r2SCAN+rVV10 predicts that the yttrium selenide YSe3 [#63] has an average Bader volume of Y of 14.4 Å^3 and an average Bader volume of Se of 26.0 Å^3.

r2SCAN predicts that HfFeSi [Pnma] (remark: metallic, and in good metals electrons carry most of the heat) has a B/G of 1.59, a longitudinal sound velocity vL of 5.59 km/s, a transverse speed of sound of 3.27 km/s, a Debye-averaged speed of sound of 3.63 km/s, a T_Debye of 439 K and a minimal lattice thermal conductivity (k_min) of 1.1 W/m·K.

r2SCAN predicts that MnPt5 [Cmmm] has a highest lattice vibrational frequency of 223 cm-1, a ⟨ωph⟩ of 133 cm-1, a first-moment Debye temperature of 255 K, a largest phonon band gap of 0 cm-1, a zero-point energy (ZPE) of 24.7 meV/atom and a constant-volume specific heat capacity at 298 K of 0.140 J g⁻¹ K⁻¹.

r2SCAN shifted to the HSE06 gap gives the barium hafnium sulfide BaHfS3 [#62] a theoretical absorption onset relative to the band gap of 0.10 eV, an energy at which direct absorption first reaches 10 per micrometre of 2.51 eV, an absorption coefficient at 589 nm from direct transitions of 0.18 per μm and an ideal solar cell efficiency η (thickness L = 0.5 μm, direct absorption) of 18.6 %.

r2SCAN predicts that Sc4O [Cmce] has a highest lattice vibrational frequency of 377 cm-1, a ⟨ωph⟩ of 219 cm-1, a first-moment Debye temperature of 420 K, a largest phonon band gap of 0 cm-1, a zero-point energy (ZPE) of 40.7 meV/atom and a constant-volume specific heat capacity at 298 K of 0.575 J g⁻¹ K⁻¹.

r2SCAN predicts that NbSn2S6 [C2/m] has a theoretical band gap of 0.0 eV.

MACE-MPA-0 (machine-learned potential) gives the zirconium scandium silicide Zr5Sc3Si [#42] an E_f of -0.1 eV atom⁻¹.

PBEsol predicts that wolframite-type GaTaO4 [#13] has a me* of 0.90 m_e.

PBEsol predicts that Fr2WOCl5 [#107] (+3% biaxial strain in the (001) plane) has a volume per atom of 31 A^3/atom.

r2SCAN predicts that the silver bismuth fluoride AgBi4F13 [#82] has an E_f of -2.5 eV atom⁻¹.

r2SCAN predicts that the lanthanum palladium gallium silicide La2Pd3Ga4Si [#115] has a width of the hyperbolic frequency range of 0.00 eV and an average interband dielectric loss factor ε″ over the 800–2500 nm band of 40.

r2SCAN gives Sr2AgIn3Ga4 intermetallic [#115] a CIELAB lightness L* of 81, a CIE 1976 a* coordinate of -3, a b* (CIELAB color) of 2 and a chroma (C*ab) of 4.

r2SCAN predicts that Y4Ir intermetallic [#87] has a theoretical band gap of 0.0 eV.

r2SCAN+rVV10 gives the strontium yttrium silver selenide SrYAgSe3 [#12] an E_f of -1.8 eV atom⁻¹.

PBEsol predicts that Mn4NiGa5 intermetallic [#123] has a volume per atom of 13 A^3/atom.

HSE06+D3 gives C14H8O2 [P21/c] (at 0.5 GPa) a unit cell dimension a of 7.701 Å, a b of 3.868 Å, a length of lattice vector c of 15.53 Å, a calculated density of 1.530 g/cm3, an average nearest-neighbour interatomic distance of 1.156 Å and a minimum first-shell distance around O of 1.224 Å.

PBEsol gives Si substituting for Al (next to 4 Co and 4 Ni) in CoNi3Al2 intermetallic [#99] (1 in 8) a substitution energy of -0.5 eV.

r2SCAN+rVV10 gives Na2S5(110) on RbGeI3(110) an interfacial work of separation of 0.28 J m-2, a closest atomic contact across the interface of 3.12 Å and an interface dipole potential step ΔV of -0.14 eV.

r2SCAN+rVV10 gives CrSbS4 [C2/m] (at 600 K) a κ_lat of 8.7 W/m·K, a lattice thermal conductivity κl in the absence of isotopic disorder of 8.8 W/m·K, a lattice thermal conductivity at a grain size of 100 nm of 5.6 W/m·K, a lattice heat diffusivity of 4.6 mm²/s, an isochoric volumetric heat capacity of 1.91 MJ/(m³ K) and a heat-capacity-weighted anharmonic linewidth (% of frequency) of 1.7.

In the lab, Xe (solid, Fm-3m) at ambient pressure shows a refractive index of 1.49 (at 488 nm, 60 K). HSE06+BSE gives Xe [#225] (at 8 GPa) an index of refraction at 589 nm (excitons included) of 2.012.

r2SCAN gives the calcium zinc gallium germanide Ca2Zn4GaGe3 [#115] an elastic constant C11 of 106 GPa, an elastic constant C13 of 35.5 GPa, an elastic constant C33 of 153 GPa and an elastic constant C66 of 31.4 GPa.

r2SCAN predicts that a (001) slab of δ′-SrSiO3 has a surface IP of 6.2 eV.

r2SCAN+rVV10 predicts that Zn(0001) on SrO(100) (remark: this method failed a lab check: work of separation) has an interfacial work of separation of 0.751 J m-2.

r2SCAN+rVV10 predicts that SrYCuTe2Se [Cmcm] has a phonon free energy at 50 K of 20 meV/atom, a phonon free energy at 100 K of 14 meV/atom, a phonon free energy at 200 K of -13 meV/atom, a phonon free energy at 298 K of -51 meV/atom, a phonon free energy at 600 K of -212 meV/atom and a phonon free energy at 1000 K of -487 meV/atom.